Simulation summary

| Crystal | Space group | Theory | Volume of the conventional unit cell (16 atoms) [Å³] | Volume per atom [Å³] |
|---|---|---|---|---|
| CoIrGa2 | Fm-3m | r²SCAN | 208.5 | 13.03 |